Within r2SCAN, Li2PtSi3 (P-6m2) is found to have a cell volume V of 88.80 Å³, a number of atoms in the cell of 6 and a volume per atom of 14.80 Å³.
Within LDA, MgTaIr2 (P4/mmm) is found to have a cell volume V of 60.04 Å³, a number of atoms in the cell of 4 and a volume per atom of 15.01 Å³.
Within SevenNet-0 (machine-learned potential), Mg3HgZnS5 (R3m) is found to have a cell volume V (hexagonal axes) of 698.1 Å³ and a number of formula units Z of 3.
GeSiO4 (Pmmm) was studied in r2SCAN, where its cell volume V equals 102.9 Å³, its number of formula units Z equals 2 and its volume per atom equals 8.573 Å³.
Within EAM (force field), Ti2Al7 (Fmmm) is found to have a cell volume V (36 atoms) of 631.7 Å³.
BeGa2O4 (P21/m) was studied in PBE, where its cell volume V equals 162.9 Å³, its number of formula units Z equals 2 and its volume per atom equals 11.63 Å³.
Within r2SCAN+U, Cr4Sn3Ge(PO4)8 (Cm) is found to have a cell volume V of 1156 Å³, a number of atoms in the cell of 96 and a volume per atom of 12.04 Å³.
Within vdW-DF3-opt1, Cd4Hg2S3Te3 (Cm) is found to have a cell volume V (Z = 2) of 716.4 Å³.